First-principles data

Compound; Space group; Method; Result
MoCo2Cu; #139; r2SCAN; "unit cell volume 93.17 Å³; number of formula units Z 2"
MgAl2GeN4; #121; r2SCAN; "unit cell volume (16 atoms) 176.6 Å³; volume per atom 11.04 Å³"
Au6SBr2; #25; r²SCAN+rVV10; "unit cell volume 211.0 Å³; number of formula units Z 1; volume per atom 23.45 Å³"
BaMg3SnN4; Cm; r2SCAN; "unit cell volume (18 atoms) 264.0 Å³; volume per atom 14.67 Å³"
Cs2N3I; P4/mbm; TPSSh; unit cell volume (12 atoms) 383.3 Å³
La4NiAg; F-43m; r2SCAN; "unit cell volume 2761 Å³; number of formula units Z 16"
CdZrZn2; #123; PBEsol; unit cell volume (4 atoms) 69.71 Å³
LaInAl2O6; R32; r2SCAN; unit cell volume (hexagonal axes, 30 atoms) 314.4 Å³